CuPuCl4 (C2/c) / r2SCAN+rVV10 / conduction-band density-of-states effective mass 7.3 m_e / conduction band effective density of states Nc at 300 K 5e+20 per cm³ / E(next same-spin CB) − E(lowest CB) 0.00 eV / E_CBM(opposite spin) − E_CBM 1.59 eV / hole effective mass 36 m_e / hole DOS effective mass 13 m_e
Cs2VSe3 (Cmcm) / r2SCAN+rVV10 / conduction-band density-of-states effective mass 1.7 m_e / conduction band effective density of states Nc at 300 K 5.5e+19 per cm³ / E(next same-spin CB) − E(lowest CB) 0.05 eV / E_CBM(opposite spin) − E_CBM 0.58 eV / hole effective mass 14 m_e / hole DOS effective mass 14 m_e
Ba2ThMg2Bi4 (C2/m) / r2SCAN+rVV10 / conduction-band density-of-states effective mass 0.38 m_e / conduction band effective density of states Nc at 300 K 6e+18 per cm³ / ΔE to next CB 0.74 eV / hole effective mass 0.33 m_e / hole DOS effective mass 0.92 m_e / valence-band effective DOS at 300 K 2.2e+19 per cm³
CdI2-type tin(IV) selenide / r2SCAN+rVV10 / conduction-band density-of-states effective mass 1.3 m_e / conduction band effective density of states Nc at 300 K 3.6e+19 per cm³ / ΔE to next CB 3.47 eV / hole effective mass 0.88 m_e / hole DOS effective mass 4.9 m_e / valence-band effective DOS at 300 K 2.7e+20 per cm³